We ran PBEsol on TiSiC2 (space group R3m) and found that its cell volume (hexagonal axes) is 139.1 Å³ and its number of atoms in the cell is 12.